CsKIn2O2 (Cm, #8) | DFT-HSE06 | conventional cell volume 314.5 Å³ | number of formula units Z 2 | volume per atom 26.20 Å³
Nd2CN2O2 (P-3m1, #164) | DFT-r2SCAN | cell volume V 108.1 Å³ | number of formula units Z 1
Ga4Al3P2As5 (R3m, #160) | DFT-r2SCAN | unit cell volume (hexagonal axes, 42 atoms) 928.2 Å³ | volume per atom 22.10 Å³
K3AuC4N4 (R3c, #161) | AM05 | unit cell volume (hexagonal axes) 1492 Å³ | number of formula units Z 6
GaTi6N3 (P2_1/m, #11) | DFT-r2SCAN | unit cell volume (Z = 2) 250.2 Å³
ZrMoN2 (R-3m, #166) | PET-OMat-S (machine-learned potential) | unit cell volume (hexagonal axes, 12 atoms) 132.3 Å³ | volume per atom 11.02 Å³
Na2MgZrS4 (P2/m, #10) | DFT-r2SCAN | volume of the unit cell 161.1 Å³ | number of formula units Z 1
Fe6ZnSi (P2/m, #10) | DFT-PBE | unit cell volume 94.44 Å³ | number of atoms in the cell 8 | volume per atom 11.80 Å³
Zn2Ga9AlSiAs2Te11Se2 (P1, #1) | r2SCAN+rVV10 | cell volume V 796.3 Å³ | number of formula units Z 1
Hg3Mg3S5Te (P3m1, #156) | rev-vdW-DF2 | volume of the conventional unit cell (Z = 1) 310.9 Å³
NaBaIrH6 (F-43m, #216) | PET-MAD-S 1.6 (machine-learned potential) | unit cell volume (Z = 4) 474.4 Å³
Ti5Pt3 (P-4m2, #115) | DFT-r2SCAN | cell volume 124.6 Å³ | number of formula units Z 1